Computed values

SnTi₂S₃Se₃ (P3m1), in the Hf₂SnS₃Se₃ lattice by LAK => computed band gap Eg 0.32 eV
Li₆Mn₅FeB₆O₁₈ (Pm) by r2SCAN+U => energy above hull (E_hull) 2 meV/atom, mass per unit volume 3.34 g/cc
Cu₂PbSr₃O₆ (P1), C2 ordered phase by SevenNet-l3i5 (machine-learned potential) => atomic volume 15.0 Å3/atom
MoGe (Pnma) by r2SCAN meta-GGA => formation energy -0.03 eV atom⁻¹
Nb₄YN₆ (Cmcm) by r2SCAN meta-GGA => CIELAB lightness L* 77, redness (a*) 4, b* value 22, CIELAB chroma C* 22
NpTlRbBr₆ (P3̄1c) by r2SCAN+rVV10 => DOS effective mass md* of the conduction band 11 m₀, effective conduction band density of states (300 K) 8.8e+20 per cm³, energy of the next same-spin conduction band above the lowest conduction band 0.00 eV, energy offset to the CBM of the other spin channel 0.63 eV, effective mass of a hole (m*h) 5.6 m₀, mh* (DOS) 7.1 m₀
PdNiLa₂O₆ (R3̄) by HSE06 hybrid DFT => maximum absolute site-projected moment within Ni spheres 1.64 μ_B
non-crystalline (Al₂O₃)₀.₆₆(Ta₂O₅)₀.₂₂₆(TiO₂)₀.₁₁₃ by r2SCAN+rVV10 (remark: a learned potential made the glass; this method failed its lab check; its conductivities tend to be low) => thermal conductivity at 600 K from Allen-Feldman theory 1.28 W/m-K